Computed values

RPBE run on monoclinic Li2SO4·H2O (#4) finished: conventional cell volume (Z = 2) = 231.2 Å³, volume per atom = 11.56 Å³
DFT-r2SCAN run on TaNbSe8 (P422) finished: conventional cell volume = 229.2 Å³, number of atoms in the cell = 10, volume per atom = 22.92 Å³